Simulation summary

According to DFT (LDA), YPb3 (space group Pm-3m) has a cell volume of 108.3 Å³ and a number of formula units Z of 1.